{"compound": "Rh8Al7Sb", "space_group": "Cmmm", "system": "middle impurity pair", "method": "DFT (r2SCAN)", "shortest Sb···Sb pair distance d_min [Å]": 4.142}